DFT results

Crystal; Space group; Method; Remark; Result
monoclinic As2GaN3; No. 6; PET-MAD-S 1.6 (machine-learned potential); -; "volume of the unit cell 169.7 Å³; number of atoms in the cell 12"
tetragonal CuY2PSe2; No. 119; SevenNet-0 (machine-learned potential); -; volume of the conventional unit cell (Z = 2) 350.2 Å³
trigonal YHf2N3; No. 164; PBEsol; -; "cell volume V 73.17 Å³; number of formula units Z 1; volume per atom 12.19 Å³"
tetragonal BaSnHfZrO6; No. 82; MACE-MPA-0 (machine-learned potential); -; "cell volume V 292.4 Å³; number of formula units Z 2"
K3TaNb2O9; Amm2; MACE-MPA-0 (machine-learned potential); -; "unit cell volume 405.6 Å³; number of atoms in the cell 30; volume per atom 13.52 Å³"
tetragonal LaMgSn2; No. 123; r2SCAN; -; volume of the conventional unit cell (Z = 1) 108.2 Å³
monoclinic Sc5InN6; No. 12; PBE; -; "conventional cell volume 282.9 Å³; number of atoms in the cell 24; volume per atom 11.79 Å³"
orthorhombic SbGaB2N4; No. 38; PBEsol; -; "unit-cell volume (Z = 2) 156.5 Å³; volume per atom 9.780 Å³"
triclinic InGa2Al3As3P3; No. 1; PBEsol; -; volume of the unit cell (Z = 2) 536.1 Å³
tetragonal Ti2CO2; No. 139; rev-vdW-DF2; -; "unit cell volume 126.2 Å³; number of formula units Z 2; volume per atom 12.62 Å³"
calcite-type gallium borate; -; LDA; -; cell volume V (hexagonal axes, 30 atoms) 250.9 Å³
rhombohedral Mg2CdCo4O7; No. 160; MACE-MPA-0 (machine-learned potential); -; unit cell volume (hexagonal axes, 42 atoms) 539.4 Å³
monoclinic NbMo2O8; No. 12; MACE-MPA-0 (machine-learned potential); -; "conventional cell volume 365.5 Å³; number of atoms in the cell 22"
ScTiNb2Si2; Ima2; HSE06; -; "unit cell volume (48 atoms) 828.0 Å³; volume per atom 17.25 Å³"
K2BaAu3Sb3; P63/mcm; r2SCAN+rVV10; -; "unit cell volume 556.2 Å³; number of formula units Z 2"
monoclinic MgCdZn4O6; No. 8; PBE; -; "volume of the conventional unit cell 313.2 Å³; number of formula units Z 2"
trigonal K2Hg7; No. 164; r2SCAN; -; "volume of the conventional unit cell 265.0 Å³; number of atoms in the cell 9"
monoclinic Cu2IrAg; No. 12; PW91; -; "unit cell volume (Z = 2) 114.4 Å³; volume per atom 14.30 Å³"
Sc3Ir4In; R-3m; r2SCAN; -; "unit cell volume (hexagonal axes) 396.7 Å³; number of atoms in the cell 24; volume per atom 16.53 Å³"
Mg2OS; Pmmn; r2SCAN; -; unit cell volume (8 atoms) 110.8 Å³
tetragonal Y2Pt4ZnGe3; No. 115; r2SCAN; -; volume of the conventional unit cell (Z = 1) 182.6 Å³
rhombohedral AgCu3OS; No. 160; MACE-MPA-0 (machine-learned potential); doubtful: it relaxed to a cell whose proportions differ from the given one's by over 8%; conventional cell volume (hexagonal axes, Z = 3) 317.9 Å³
trigonal Cr2B5; No. 164; r2SCAN; -; "unit cell volume 105.6 Å³; number of formula units Z 2"
trigonal Ti3SbGa2N2; No. 156; SG4; -; cell volume (8 atoms) 119.5 Å³
monoclinic Ta2Nb2Pt; No. 8; PBEsol; -; "conventional cell volume (Z = 2) 170.2 Å³; volume per atom 17.02 Å³"
orthorhombic Ir2NiCuAl4; No. 65; AM05; -; unit cell volume (Z = 2) 205.2 Å³
cubic TiMnRhGe; No. 216; LDA; -; "unit cell volume 201.2 Å³; number of formula units Z 4"
monoclinic PtPdSe4; No. 14; PBEsol; -; "unit cell volume 262.3 Å³; number of formula units Z 2"
HfMnCoPt; Pmmm; PBEsol; -; "unit-cell volume (4 atoms) 57.01 Å³; volume per atom 14.25 Å³"
orthorhombic Ir2Ni; No. 62; r2SCAN; -; volume of the conventional unit cell (12 atoms) 157.1 Å³
Na2Mg5Al18O32F2; C2/m; r2SCAN; -; "unit cell volume 1135 Å³; number of atoms in the cell 118"
tetragonal ordered CsK0.5Rb0.5Se; No. 115; HISS; -; "volume of the unit cell 273.0 Å³; number of atoms in the cell 6"